eta2-CuAl: calculated and measured properties

Density
- calculated, DFT (r2SCAN): 5.49 g/cm³
- calculated, DFT (PBEsol): 5.524 g/cm³
- calculated, DFT (PBE): 5.318 g/cm³
- calculated, r²SCAN+rVV10: 5.53 g/cm³
- calculated, DFT (LDA): 5.703 g/cm³
- calculated, r²SCANh: 5.5 g/cm³
- lab: 5.31 g/cm³ (η)

Thermal expansion at 300 K
- calculated, DFT (r2SCAN): 13 10⁻⁶/K
- lab: 11.9 10⁻⁶/K

Formation energy
- calculated, PET-OMAD-S (machine-learned potential): -0.225 eV/atom
- calculated, SevenNet-0 (machine-learned potential): -0.229 eV/atom
- calculated, r²SCAN+rVV10: -0.23 eV/atom
- calculated, DFT (PBE): -0.224 eV/atom
- calculated, the RPA on formation and cohesion (on r²SCAN's orbitals): -0.21 eV/atom
- calculated, PET-OMat-S (machine-learned potential): -0.214 eV/atom
- calculated, PET-MAD-S 1.6 (machine-learned potential): -0.229 eV/atom
- calculated, the RPA on formation and cohesion (on PBEsol's orbitals): -0.23 eV/atom
- calculated, MACE-MPA-0 (machine-learned potential): -0.214 eV/atom
- calculated, r²SCANh: -0.25 eV/atom
- calculated, DFT (r2SCAN): -0.238 eV/atom
- calculated, DFT (LDA): -0.262 eV/atom
- calculated, DFT (PBEsol): -0.236 eV/atom
- lab: -9.5 kcal/mol, or -0.206 eV/atom (formation enthalpy, 298 K)
- lab: -9.8 kcal/mol, or -0.212 eV/atom (formation enthalpy, 298 K)
- lab: -39.9 kJ/mol, or -0.207 eV/atom (formation enthalpy, η2)

Band gap
- calculated, SG4: 0.00 eV
- calculated, AM05: 0.00 eV
- calculated, DFT (PBEsol): 0.00 eV
- calculated, WC: 0.00 eV
- calculated, r²SCAN+rVV10: 0.00 eV
- calculated, revPBE+D3(BJ): 0.00 eV
- calculated, rev-vdW-DF2: 0.00 eV
- calculated, PBE+D4: 0.00 eV
- calculated, PW91: 0.00 eV
- calculated, DFT (LDA): 0.00 eV
- calculated, TPSS: 0.00 eV
- calculated, BLYP: 0.00 eV
- calculated, DFT (PBE): 0.00 eV
- calculated, DFT (r2SCAN): 0.00 eV
- lab: 0 eV (metallic, no gap)

Heat capacity at 300 K
- calculated, DFT (r2SCAN): 46.6 J/(K mol CuAl)
- lab: 48.2 J/(mol K) (heat capacity, 298 K)